Simulation summary

Ge1 Ta1 (P-6m2) | PET-OMAD-S (machine-learned potential) | conventional cell volume (Z = 1): 32.89 Å³
InGa2AlO6 (R3) | MACE-MPA-0 (machine-learned potential) | unit cell volume (hexagonal axes): 312.1 Å³ | number of formula units Z: 3 | volume per atom: 10.40 Å³
V1 W3 (Immm) | PBEsol | volume of the conventional unit cell (8 atoms): 119.9 Å³
InGa3O6 (Cm) | MACE-MPA-0+D3(BJ) (machine-learned potential) | conventional cell volume: 237.5 Å³ | number of formula units Z: 2
Ga4GeSb2Te (I-42m) | HSE06+D3 | cell volume V: 425.9 Å³ | number of atoms in the cell: 16
ordered MgSe0.75S0.25 (Pm-3m) | rSCAN | cell volume: 158.0 Å³ | number of atoms in the cell: 8 | volume per atom: 19.75 Å³
Ga1 O1 (I4/mmm) | LDA | cell volume: 106.3 Å³ | number of atoms in the cell: 8 | volume per atom: 13.29 Å³
Mg3 Si2 Zn4 (P-62m) | r²SCAN | volume of the conventional unit cell: 149.7 Å³ | number of formula units Z: 1 | volume per atom: 16.63 Å³